Calculated properties

monoclinic HfO2 in P21/c, Al on Hf's site next to Ca on Hf's site by PBE0 => pairing energy (isolated defects minus complex) for (Al_Hf-Ca_Hf)^{3-} formed from Al_Hf^{1-} + Ca_Hf^{2-} -0.03 eV
hexagonal La2O3, N_O–H_i by r2SCAN (remark: the host may rearrange around N_O–H_i(+2); the host may rearrange around N_O(+1)) => pairing energy (isolated defects minus complex) for (N_O-H_i)^{2+} formed from N_O^{1+} + H_i^{1+} 0.53 eV
monoclinic ZrO2 in #14, Ga_Zr–Si_Zr by HSE06 (remark: the host may rearrange around Ga_Zr–Si_Zr(+2); the host may rearrange around Ga_Zr(+2); a level of Ga_Zr–Si_Zr may be missing) => pairing energy (isolated defects minus complex) for Fermi level at the host's own trapped hole's level 0.56 eV
alpha-quartz SiO2 in P3221, As on Si's site next to B on Si's site by r2SCAN => pairing energy (isolated defects minus complex) for (As_Si-B_Si)^{1+} formed from As_Si^{1+} + B_Si^{0} 0.42 eV, pairing energy (isolated defects minus complex) for (As_Si-B_Si)^{0} formed from As_Si^{1+} + B_Si^{1-} 1.44 eV
α-SnO in P4/nmm, K on Sn's site next to a vacancy of Sn by HSE06 => pairing energy (isolated defects minus complex) for Fermi level at the valence band maximum -0.12 eV, pairing energy (isolated defects minus complex) for Fermi level in the middle of the gap -0.12 eV, pairing energy (isolated defects minus complex) for Fermi level at the conduction band minimum -0.12 eV, pairing energy (isolated defects minus complex) for neutral pair from neutral constituents -0.12 eV
HfZrO4 in #7, La_Hf–Sr_Hf, modeled as an ordered alloy by r2SCAN (remark: the host may rearrange around La_Hf–Sr_Hf(+1); the host may rearrange around Sr_Hf(+1)) => pairing energy (isolated defects minus complex) for (La_Hf-Sr_Hf)^{1+} formed from La_Hf^{0} + Sr_Hf^{1+} 0.17 eV
cubic CaF2, O_F–Va_Ca by HSE06 (remark: O_F–v_Ca(-3) may not be converged; O_F–v_Ca can rearrange into a lower defect) => pairing energy (isolated defects minus complex) for Fermi level at the conduction band minimum -1.77 eV
wurtzite ZnO in P63mc, Mg on Zn's site next to Na on Zn's site by PBE0 (remark: a level of Na_Zn may be missing) => pairing energy (isolated defects minus complex) for (Mg_Zn-Na_Zn)^{1-} formed from Mg_Zn^{0} + Na_Zn^{1-} -0.01 eV
InGaZnO4 in #10, Ga_Zn–Mg_Zn, modeled as an ordered alloy by HSE06 => pairing energy (isolated defects minus complex) for Fermi level at the valence band maximum 0.01 eV, pairing energy (isolated defects minus complex) for Fermi level in the middle of the gap 0.01 eV, pairing energy (isolated defects minus complex) for Fermi level at the conduction band minimum 0.01 eV, pairing energy (isolated defects minus complex) for neutral pair from neutral constituents 0.01 eV
2H-MoS2 in P63/mmc, C on S's site next to Nb on Mo's site by HSE06 => pairing energy (isolated defects minus complex) for Fermi level at the valence band maximum -0.19 eV, pairing energy (isolated defects minus complex) for Fermi level in the middle of the gap -0.28 eV, pairing energy (isolated defects minus complex) for Fermi level at the conduction band minimum -0.77 eV, pairing energy (isolated defects minus complex) for neutral pair from neutral constituents -0.19 eV
theta-Al2O3, Mg_Al–Va_Al by HSE06 (remark: the host may rearrange around Mg_Al–v_Al(+1); Mg_Al–v_Al can rearrange into a lower defect; the host may rearrange around v_Al(+1)) => pairing energy (isolated defects minus complex) for (Mg_Al-Va_Al)^{1+} formed from Mg_Al^{0} + Va_Al^{1+} 0.61 eV
bixbyite In2O3 in Ia-3, W on In's site next to interstitial H by HSE06 => pairing energy (isolated defects minus complex) for (W_In-H_i)^{4+} formed from W_In^{3+} + H_i^{1+} -0.89 eV, pairing energy (isolated defects minus complex) for (W_In-H_i)^{3+} formed from W_In^{3+} + H_i^{1+} + e⁻ -0.36 eV
monoclinic Ga2O3, Si_Ga–Ti_Ga by PBE0 => pairing energy (isolated defects minus complex) for (Si_Ga-Ti_Ga)^{2+} formed from Si_Ga^{1+} + Ti_Ga^{1+} -0.27 eV, pairing energy (isolated defects minus complex) for (Si_Ga-Ti_Ga)^{1+} formed from Si_Ga^{1+} + Ti_Ga^{0} 0.02 eV
4H-SiC in P63mc, S on C's site next to a vacancy of C by r2SCAN (remark: S_C–v_C(+4) may not be converged) => pairing energy (isolated defects minus complex) for (S_C-Va_C)^{4+} formed from S_C^{2+} + Va_C^{2+} -1.35 eV
beta-Si3N4, C_N–Hf_Si by HSE06 => pairing energy (isolated defects minus complex) for (C_N-Hf_Si)^{1+} formed from C_N^{1+} + Hf_Si^{0} -0.42 eV, pairing energy (isolated defects minus complex) for (C_N-Hf_Si)^{0} formed from C_N^{0} + Hf_Si^{0} -0.56 eV, pairing energy (isolated defects minus complex) for (C_N-Hf_Si)^{1-} formed from C_N^{1-} + Hf_Si^{0} -0.30 eV
anatase TiO2, Va_O–H_i by r2SCAN => pairing energy (isolated defects minus complex) for (Va_O-H_i)^{3+} formed from Va_O^{2+} + H_i^{1+} -0.09 eV
zinc-blende ZnS in #216, Cl_S–Va_S by r2SCAN => pairing energy (isolated defects minus complex) for (Cl_S-Va_S)^{3+} formed from Cl_S^{1+} + Va_S^{2+} -0.83 eV, pairing energy (isolated defects minus complex) for (Cl_S-Va_S)^{1+} formed from Cl_S^{1+} + Va_S^{0} 0.22 eV
alpha-quartz GeO2 in P3121, F on O's site next to a vacancy of Ge by HSE06 (remark: F_O–v_Ge(-3) may not be converged; F_O–v_Ge can rearrange into a lower defect; v_Ge(-4) may not be converged; v_Ge can rearrange into a lower defect) => pairing energy (isolated defects minus complex) for Fermi level at the conduction band minimum 2.06 eV
2H-WSe2 in P63/mmc, N on Se's site next to a vacancy of W by HSE06 (remark: N_Se–v_W(0) is lower with its parts further apart) => pairing energy (isolated defects minus complex) for Fermi level at the valence band maximum -0.12 eV, pairing energy (isolated defects minus complex) for neutral pair from neutral constituents -0.12 eV
wurtzite AlN, Be_Al–Ca_Al by PBE0 (remark: the host may rearrange around Be_Al–Ca_Al(+1)) => pairing energy (isolated defects minus complex) for (Be_Al-Ca_Al)^{1+} formed from Be_Al^{0} + Ca_Al^{1+} 0.93 eV
zinc-blende InP in F-43m, Be on In's site next to Cd on In's site by r2SCAN => pairing energy (isolated defects minus complex) for (Be_In-Cd_In)^{2-} formed from Be_In^{1-} + Cd_In^{1-} -0.27 eV
Ge-I, Al_Ge–B_Ge by HSE06 => pairing energy (isolated defects minus complex) for (Al_Ge-B_Ge)^{2-} formed from Al_Ge^{1-} + B_Ge^{1-} -0.23 eV
zinc-blende CdTe in F-43m, Ag on Cd's site next to a vacancy of Te by HSE06 => pairing energy (isolated defects minus complex) for (Ag_Cd-Va_Te)^{1+} formed from Ag_Cd^{1-} + Va_Te^{2+} 0.82 eV, pairing energy (isolated defects minus complex) for (Ag_Cd-Va_Te)^{1-} formed from Ag_Cd^{1-} + Va_Te^{0} 0.35 eV
h-BN, C_N–H_i by r2SCAN => pairing energy (isolated defects minus complex) for (C_N-H_i)^{0} formed from C_N^{1-} + H_i^{1+} 2.97 eV